First-principles data

At the r2SCAN meta-GGA level, the (11-21) surface plane of Al9N10Sc (P3m1) (remark: may be polar) shows a surface energy of 2.4 J/m2. According to r2SCAN meta-GGA, the (101) surface plane of AlY2 (Pnma) (Y-terminated, with Al and 2 Y beneath) has a surface energy of 1.2 J/m2. According to r2SCAN meta-GGA, the (211) surface plane of AgMn4Se8Zn (F-43m) has a surface energy of 0.5 J/m2. According to SG4, the (010) surface plane of Ca6GaZn5 (Cmmm) (t_film = 7.6 Å) (remark: doubtful: it includes the strain energy of another functional's geometry) has a surface energy of 0.8 J/m2. At the PET-OMat-S+D3(BJ) (machine-learned potential) level, the (11-20) surface plane of Bi2Sb2Te3 (R-3m) (t_film = 4.4 Å) shows a surface energy of 0.5 J/m2. At the r2SCAN meta-GGA level, the (010) surface of Fe2Ni5 (C2/c) shows a surface energy of 2.2 J/m2. According to r2SCAN meta-GGA, the (010) surface plane of AlBiS2 (P2/c) (t_film = 10.5 Å) has a surface energy of 0.5 J/m2. According to r2SCAN meta-GGA, the (0001) surface plane of Ba2Ir2KLiO9 (P63/mmc) has a surface energy of 0.6 J/m2. At the r2SCAN meta-GGA level, the (10-1) surface plane of CuO6PaSr2 (P21/c) shows a surface energy of 1.1 J/m2. According to r2SCAN meta-GGA, the (211) surface plane of Fe4NbSi2 (P42/mnm) has a surface energy of 2.1 J/m2. At the r2SCAN meta-GGA level, the (001) surface plane of Ba2N2Zn (I4/mmm) (Ba-terminated, with N beneath) shows a surface energy of 0.7 J/m2. According to r2SCAN meta-GGA, the (20-25) surface of Nb6Ni16Ge3As4 (R-3m) (no spin) has a surface energy of 1.9 J/m2. According to r²SCAN+rVV10, the (001) surface of K2MoOCl5 (Pnma) (ending in Cl over OCl and Cl) has a surface energy of 0.2 J/m2. According to r2SCAN meta-GGA, the (100) surface plane of RhRuTaZn (F-43m) (terminated by a half-occupied layer of RuRh, with TaZn beneath) has a surface energy of 3.0 J/m2. According to r²SCAN+rVV10, the (20-1) surface plane of Ag4Se5Te (Pm) has a surface energy of 0.4 J/m2. According to PET-OMAD-S (machine-learned potential), the (110) surface plane of PdPtScZr (F-43m) (t_film = 9.3 Å) has a surface energy of 1.2 J/m2. According to r2SCAN meta-GGA, the (100) surface plane of AuIn4Rh (P4/mmm) (terminated by a half-occupied layer of AuIn2, with RhIn2 beneath) has a surface energy of 0.9 J/m2. At the r2SCAN meta-GGA level, the (10-17) surface plane of ErKO2 (R-3m) shows a surface energy of 0.8 J/m2. According to r²SCAN+rVV10, the (211) surface plane of O3TaTl (Pm-3m) (remark: may be polar) has a surface energy of 1.9 J/m2. According to r2SCAN meta-GGA, the (11-21) surface plane of As8BaGa2K3Mn6 (P-3m1) has a surface energy of 0.7 J/m2. At the DFT-LDA level, the (10-10) surface plane of Ag2CaGa (R-3m) (t_film = 3.9 Å) (remark: doubtful: it includes the strain energy of another functional's geometry) shows a surface energy of 1.1 J/m2. At the r2SCAN meta-GGA level, the (221) surface of Ca8Ga12O25(O2) (Cmm2) (remark: perhaps lowered by a distortion) shows a surface energy of 1.2 J/m2. At the r²SCAN+U level, the (100) surface of gamma-CoV2O6 (P-1) shows a surface energy of 0.7 J/m2. At the HSE06 hybrid DFT level, the (110) surface of Rb2TeO2F4 (C2/m) (20.7 Å film) shows a surface energy of 0.2 J/m2. At the r2SCAN meta-GGA level, the (310) surface plane of N2Ti5 (C2/c) shows a surface energy of 2.5 J/m2. According to r²SCAN+rVV10, the (100) surface of YCuSb2 (P4/nmm) (10.6 Å film) (remark: doubtful: it includes the strain energy of another functional's geometry) has a surface energy of 1.0 J/m2. At the DFT (PBEsol) level, the (10-10) surface plane of AlPtTh (P-62m) (t_film = 12.5 Å) shows a surface energy of 1.7 J/m2. According to r2SCAN meta-GGA, the (210) surface plane of AlBeNi2 (Fm-3m) (ISPIN = 1) has a surface energy of 2.3 J/m2. According to HSE06 hybrid DFT, the (110) surface plane of Ag2Al2Sr (P4/nmm) (t_film = 6.6 Å) (remark: doubtful: it includes the strain energy of another functional's geometry) has a surface energy of 0.9 J/m2. At the r2SCAN meta-GGA level, the (110) surface plane of MoN4Sr3 (C2/c) (terminated by a half-occupied layer of N, with N beneath) shows a surface energy of 1.1 J/m2. According to r²SCAN+rVV10, the (101) surface plane of C3Nb2Zr2 (C2/m) has a surface energy of 2.4 J/m2. According to r²SCAN+rVV10, the (001) surface plane of C24H20O2N8S16 (P-1) has a surface energy of 0.2 J/m2.